According to PBEsol, Au5Zn in R32 has a unit cell volume (hexagonal axes) of 297.7 Å³ and a number of atoms in the cell of 18.